DFT results

S4SnV [P-3m1, trigonal] / PBE+D3(BJ) / unit cell volume: 117.7 Å³ / number of atoms in the cell: 6
γ-Ge3N4 [Fd-3m] / MACE-MPA-0+D3(BJ) (machine-learned potential) / unit cell volume: 563.7 Å³ / number of atoms in the cell: 56
orthorhombic La2O7Ti2 [Cmc2_1, orthorhombic] / DFT-r2SCAN / cell volume: 558.1 Å³ / number of atoms in the cell: 44 / volume per atom: 12.69 Å³
RbBaUI6 [P-31c] / r²SCAN+U / unit-cell volume: 976.5 Å³ / number of atoms in the cell: 18
rock salt MgTe / GAM / unit cell volume: 221.9 Å³ / number of atoms in the cell: 8
Ni2PdO4 [Cmmm] / DFT-HSE06 / conventional cell volume: 149.0 Å³ / number of atoms in the cell: 14
AuGaNi2 [Fm-3m, cubic] / LAK / unit cell volume (Z = 4): 218.5 Å³
GaZr2MoN5 [P3] / DFT-r2SCAN / conventional cell volume: 446.4 Å³ / number of atoms in the cell: 36 / volume per atom: 12.40 Å³
Be3ZnS3Se [P3m1] / DFT-PBEsol / cell volume V (8 atoms): 129.5 Å³ / volume per atom: 16.19 Å³
BeCa8O48Ru8Sr8Y7 [P1, triclinic] / DFT-r2SCAN / unit cell volume: 1048 Å³ / number of atoms in the cell: 80
GePbSb2Se4Te [Cm, monoclinic] / DFT-r2SCAN / unit cell volume: 541.9 Å³ / number of formula units Z: 2 / volume per atom: 30.10 Å³
AlIn5P6 [P-4m2, tetragonal] / DFT-PBE / unit-cell volume (Z = 1): 304.8 Å³